First-principles data

Formula & Space group & Functional & Result \\
\hline
monoclinic ordered Cs0.5Na0.5BeF3 & C2/c & r2SCAN meta-GGA & volume of the conventional unit cell 562.4 Å³; number of atoms in the cell 40 \\
In3GaP4 & P-43m & PET-MAD-S 1.6 (machine-learned potential) & conventional cell volume 194.0 Å³; number of formula units Z 1 \\
rhombohedral ordered Rb0.625K0.375H & R-3m & r2SCAN+rVV10 & conventional cell volume (hexagonal axes) 1188 Å³; number of atoms in the cell 48 \\
monoclinic MnPb4Sb6S14 & P2_1/c & r2SCAN meta-GGA & unit cell volume 1264 Å³; number of atoms in the cell 50 \\
CdI2-type HfS2 & - & r2SCAN+D3(BJ) & unit cell volume (Z = 1) 66.53 Å³ \\
ZrNb5 & C2/m & DFT (PBEsol) & cell volume V 218.0 Å³; number of atoms in the cell 12; volume per atom 18.16 Å³ \\
cubic Li3P & Fm-3m & LAK & volume of the conventional unit cell 210.2 Å³; number of formula units Z 4; volume per atom 13.14 Å³ \\
B2 AlIr & Pm-3m & r2SCAN meta-GGA & unit-cell volume 26.84 Å³; number of atoms in the cell 2 \\
monoclinic Co3FeB4 & Pm & DFT (PBEsol) & unit cell volume (Z = 1) 60.48 Å³ \\
orthorhombic ZnY6S4 & Cmcm & r2SCAN meta-GGA & cell volume 1012 Å³; number of formula units Z 4 \\
Sr2Ag2US6 & C2/m & r2SCAN+rVV10 & cell volume (Z = 2) 569.4 Å³ \\
Au3AgSn4 & P2/m & PET-OMat-S (machine-learned potential) & conventional cell volume 191.7 Å³; number of atoms in the cell 8 \\
monoclinic SnAl2As2 & P2_1/c & r2SCAN+rVV10 & unit-cell volume 1931 Å³; number of atoms in the cell 80 \\
tetragonal CdMgGe2As4 & I-4 & DFT (PBEsol) & unit cell volume 396.1 Å³; number of formula units Z 2; volume per atom 24.76 Å³ \\
MgZr6O12 & R-3 & r2SCAN+rVV10 & conventional cell volume (hexagonal axes, Z = 3) 664.6 Å³; volume per atom 11.66 Å³ \\
monoclinic C8H20N2O2S & C2/c & r2SCAN+rVV10 & unit cell volume (Z = 4) 1090 Å³ \\